According to r2SCAN, K2PdTe2 in Immm has a mass density of 4.46 g cm⁻³ and an E_compound − E_competing phases of -32 meV atom⁻¹.

At the r2SCAN level, Na2CaGe in Pmmn shows a mass density of 2.49 g cm⁻³, an E_compound − E_competing phases of 69 meV atom⁻¹ and an atomization energy per atom of 2.34 eV atom⁻¹.

According to r2SCAN, Cr2TiAsO8 in Imm2 has a mass density of 5.07 g cm⁻³, an E_compound − E_competing phases of 10 meV atom⁻¹ and an atomization energy per atom of 5.37 eV atom⁻¹.

According to r2SCAN, NbN2 in P-6m2 has a mass density of 6.33 g cm⁻³, an E_compound − E_competing phases of 404 meV atom⁻¹, an atomization energy per atom of 5.89 eV atom⁻¹ and a total DOS at the Fermi energy of 0.15 per eV per atom.